First-principles data

Ba2MgSn6 (P-3m1) | r²SCAN | density of electronic states at ε<sub>F</sub>: 0.40 per eV per atom
Sc5ZrPt4 (P4/mmm) | r²SCAN | density of electronic states at ε<sub>F</sub>: 0.64 per eV per atom